Simulation summary

Crystal, Symmetry, Functional, Result
Bi(HSeO₃)(SeO₃), Cmc2₁, r²SCAN+rVV10 and r²SCAN, wavenumber of the most intense Raman band 580 cm^-1; percent of the area under the Raman spectrum due to the strongest band 18; scattering efficiency of the strongest Raman line 230 ×10⁻⁹ per cm per sr; spectrally integrated Raman efficiency (all bands) 1300 ×10⁻⁹ per cm per sr; average electronic contribution to the dielectric constant 3.33
ZrMo2O8, C2/c, DFT-r2SCAN, wavenumber of the most intense Raman band 1004 cm^-1; percent of the area under the Raman spectrum due to the strongest band 18; scattering efficiency of the strongest Raman line 430 ×10⁻⁹ per cm per sr; spectrally integrated Raman efficiency (all bands) 2400 ×10⁻⁹ per cm per sr; average electronic contribution to the dielectric constant 4.55
ordered Mg₀.₅Cd₀.₅Te, P3m1, r²SCAN+rVV10 and r²SCAN, wavenumber of the most intense Raman band 103 cm^-1; percent of the area under the Raman spectrum due to the strongest band 63; scattering efficiency of the strongest Raman line 3300 ×10⁻⁹ per cm per sr; spectrally integrated Raman efficiency (all bands) 5200 ×10⁻⁹ per cm per sr; average electronic contribution to the dielectric constant 7.72
Cd4SeS3, Pmn21, r²SCAN+rVV10 and r²SCAN, wavenumber of the most intense Raman band 245 cm^-1; percent of the area under the Raman spectrum due to the strongest band 15; scattering efficiency of the strongest Raman line 28 ×10⁻⁹ per cm per sr; spectrally integrated Raman efficiency (all bands) 190 ×10⁻⁹ per cm per sr; average electronic contribution to the dielectric constant 5.63
BiInS₃, P2₁/m, r²SCAN+rVV10 and r²SCAN, wavenumber of the most intense Raman band 274 cm^-1; percent of the area under the Raman spectrum due to the strongest band 30; scattering efficiency of the strongest Raman line 4700 ×10⁻⁹ per cm per sr; spectrally integrated Raman efficiency (all bands) 16000 ×10⁻⁹ per cm per sr; average electronic contribution to the dielectric constant 8.96
Rb₂Ga₂P₂S₉, Pmn2₁, r²SCAN+rVV10 and r²SCAN, wavenumber of the most intense Raman band 221 cm^-1; percent of the area under the Raman spectrum due to the strongest band 15; scattering efficiency of the strongest Raman line 400 ×10⁻⁹ per cm per sr; spectrally integrated Raman efficiency (all bands) 2700 ×10⁻⁹ per cm per sr; average electronic contribution to the dielectric constant 3.91
AlSe, P6̄m2, r²SCAN+rVV10 and r²SCAN, wavenumber of the most intense Raman band 135 cm^-1; percent of the area under the Raman spectrum due to the strongest band 79; scattering efficiency of the strongest Raman line 2400 ×10⁻⁹ per cm per sr; spectrally integrated Raman efficiency (all bands) 3000 ×10⁻⁹ per cm per sr; average electronic contribution to the dielectric constant 5.94
SnGe, F-43m, DFT-r2SCAN, wavenumber of the most intense Raman band 236 cm^-1
CdZn₂Te₃, Cc, r²SCAN+rVV10 and r²SCAN, wavenumber of the most intense Raman band 120 cm^-1; percent of the area under the Raman spectrum due to the strongest band 30; scattering efficiency of the strongest Raman line 130 ×10⁻⁹ per cm per sr; spectrally integrated Raman efficiency (all bands) 440 ×10⁻⁹ per cm per sr; average electronic contribution to the dielectric constant 7.76
La(HCO₂)₃, R3m, DFT-r2SCAN, wavenumber of the most intense Raman band 3021 cm^-1; percent of the area under the Raman spectrum due to the strongest band 22; scattering efficiency of the strongest Raman line 90 ×10⁻⁹ per cm per sr; spectrally integrated Raman efficiency (all bands) 420 ×10⁻⁹ per cm per sr; average electronic contribution to the dielectric constant 2.91
X1-Ho₂SiO₅, -, DFT-r2SCAN, wavenumber of the most intense Raman band 884 cm^-1; average electronic contribution to the dielectric constant 3.51
WO₂F₂, Pmc2₁, r²SCAN+rVV10 and r²SCAN, wavenumber of the most intense Raman band 831 cm^-1; percent of the area under the Raman spectrum due to the strongest band 38; scattering efficiency of the strongest Raman line 730 ×10⁻⁹ per cm per sr; spectrally integrated Raman efficiency (all bands) 1900 ×10⁻⁹ per cm per sr; average electronic contribution to the dielectric constant 2.64
BaSn₂O₃, C2, DFT-r2SCAN, wavenumber of the most intense Raman band 50 cm^-1; percent of the area under the Raman spectrum due to the strongest band 24; scattering efficiency of the strongest Raman line 1000 ×10⁻⁹ per cm per sr; spectrally integrated Raman efficiency (all bands) 4100 ×10⁻⁹ per cm per sr; average electronic contribution to the dielectric constant 4.98
GeP₂, Pbam, r²SCAN+rVV10 and r²SCAN, wavenumber of the most intense Raman band 271 cm^-1; percent of the area under the Raman spectrum due to the strongest band 28; scattering efficiency of the strongest Raman line 13000 ×10⁻⁹ per cm per sr; spectrally integrated Raman efficiency (all bands) 47000 ×10⁻⁹ per cm per sr; average electronic contribution to the dielectric constant 10.13
BaAl₂O₄, P6₃22, DFT-r2SCAN, wavenumber of the most intense Raman band 62 cm^-1; percent of the area under the Raman spectrum due to the strongest band 25; scattering efficiency of the strongest Raman line 28 ×10⁻⁹ per cm per sr; spectrally integrated Raman efficiency (all bands) 110 ×10⁻⁹ per cm per sr; average electronic contribution to the dielectric constant 2.86
AgBi2SbO6, R3, DFT-r2SCAN, wavenumber of the most intense Raman band 160 cm^-1; percent of the area under the Raman spectrum due to the strongest band 22; scattering efficiency of the strongest Raman line 530 ×10⁻⁹ per cm per sr; spectrally integrated Raman efficiency (all bands) 2500 ×10⁻⁹ per cm per sr; average electronic contribution to the dielectric constant 5.51
melilite-type Ho₂Be₂SiO₇, -, DFT-r2SCAN, wavenumber of the most intense Raman band 929 cm^-1; percent of the area under the Raman spectrum due to the strongest band 16; average electronic contribution to the dielectric constant 3.39
AgAlP2S6, Fdd2, DFT-r2SCAN, wavenumber of the most intense Raman band 392 cm^-1; percent of the area under the Raman spectrum due to the strongest band 38; scattering efficiency of the strongest Raman line 1300 ×10⁻⁹ per cm per sr; spectrally integrated Raman efficiency (all bands) 3400 ×10⁻⁹ per cm per sr; average electronic contribution to the dielectric constant 5.12
BaGaF5, P212121, DFT-r2SCAN, wavenumber of the most intense Raman band 558 cm^-1; percent of the area under the Raman spectrum due to the strongest band 29; scattering efficiency of the strongest Raman line 17 ×10⁻⁹ per cm per sr; spectrally integrated Raman efficiency (all bands) 59 ×10⁻⁹ per cm per sr; average electronic contribution to the dielectric constant 2.33
monoclinic SiAs, -, r²SCAN+rVV10 and r²SCAN, wavenumber of the most intense Raman band 166 cm^-1; percent of the area under the Raman spectrum due to the strongest band 30; scattering efficiency of the strongest Raman line 4200 ×10⁻⁹ per cm per sr; spectrally integrated Raman efficiency (all bands) 14000 ×10⁻⁹ per cm per sr; average electronic contribution to the dielectric constant 9.47
BiScSe₃, R3m, r²SCAN+rVV10 and r²SCAN, wavenumber of the most intense Raman band 88 cm^-1; percent of the area under the Raman spectrum due to the strongest band 43; scattering efficiency of the strongest Raman line 13000 ×10⁻⁹ per cm per sr; spectrally integrated Raman efficiency (all bands) 29000 ×10⁻⁹ per cm per sr; average electronic contribution to the dielectric constant 10.49
CaAl2Si6O16, P1, DFT-r2SCAN, wavenumber of the most intense Raman band 208 cm^-1; percent of the area under the Raman spectrum due to the strongest band 12; scattering efficiency of the strongest Raman line 8.3 ×10⁻⁹ per cm per sr; spectrally integrated Raman efficiency (all bands) 69 ×10⁻⁹ per cm per sr; average electronic contribution to the dielectric constant 2.31
Sr4BiPO, I4mm, r²SCAN+rVV10 and r²SCAN, wavenumber of the most intense Raman band 97 cm^-1; percent of the area under the Raman spectrum due to the strongest band 35; scattering efficiency of the strongest Raman line 280 ×10⁻⁹ per cm per sr; spectrally integrated Raman efficiency (all bands) 790 ×10⁻⁹ per cm per sr; average electronic contribution to the dielectric constant 7.16
K₂Pb₂O₃, I2₁3, DFT-r2SCAN, wavenumber of the most intense Raman band 199 cm^-1; percent of the area under the Raman spectrum due to the strongest band 25; scattering efficiency of the strongest Raman line 730 ×10⁻⁹ per cm per sr; spectrally integrated Raman efficiency (all bands) 2900 ×10⁻⁹ per cm per sr; average electronic contribution to the dielectric constant 4.68